Computed values

| Formula | Space group | Method | √⟨u_a²⟩ of N at 298 K [Å] | rms displacement of N along the b axis at 298 K [Å] | rms displacement of N along c at 298 K [Å] |
|---|---|---|---|---|---|
| triclinic Mg4TiN4 | P-1, No. 2 | DFT (r2SCAN) | 0.073 | 0.073 | 0.070 |